First-principles data

With r2SCAN+U, we obtain for Fe2 O8 Pa1 Pb1 (I-4m2) a net magnetic moment of 0.15 μB/formula unit. Calculations on Ba1 Bi4 Cd2 Mg3 (P-3m1) with r2SCAN+rVV10 yield a total magnetic moment per formula unit of 0.00 μ_B. Calculations on nantokite (copper(I) chloride) with r²SCAN yield a net magnetic moment of 0.00 μB/formula unit. Calculations on NiSbO(PO4) (P21/c) with r2SCAN+U+rVV10 yield a total spin moment of 0.00 μB per formula unit. With r2SCAN+rVV10, we obtain for Bi1 Hf1 Ni1 (F-43m) a total spin moment per formula unit of 0.00 μB. With r²SCAN, we obtain for Al1 As1 S1 Zn1 (R3m) a total spin moment per formula unit of 0.00 μB. With r²SCAN, we obtain for Sc3Au4Zn2 (Amm2) a total magnetic moment of 0.00 μB per formula unit. Calculations on As2 Ba2 O8 Pb1 (R-3m) with GGA-PBEsol yield a magnetic moment of 0.00 μB per formula unit. Calculations on O5 Sc2 Ti1 (C2/m) with r2SCAN+rVV10 yield a net moment of 0.00 μB/formula unit. With r²SCAN, we obtain for Ga1 Pt3 (P6<sub>3</sub>/m) a total spin moment of 0.00 μB per formula unit. Calculations on Ca2 Mn1 O6 Se1 (I4/m) with HSE (remark: not the ground state) yield a net magnetic moment of 3.0 μB per formula unit. Calculations on Br5 Cl1 Rb2 Sn1 (I4mm) with vdW-DF3-opt2 yield a net magnetic moment of 0.00 μB per formula unit. Calculations on Ni1 O4 Te1 (I4<sub>1</sub>md) with r2SCAN+U yield a total spin moment of 0.00 μB per formula unit. Calculations on ZrSnO3 (R-3) with r2SCAN+U+rVV10 yield a net magnetic moment of 0.00 μB per formula unit. With r²SCAN, we obtain for Na1 Se6 Ta2 (C2/m) a total magnetic moment of 0.00 μB/formula unit. Calculations on Heusler TiCo<sub>2</sub>Sn (Fm-3m) with GGA-PBEsol yield a magnetic moment of 1.95 μB/formula unit.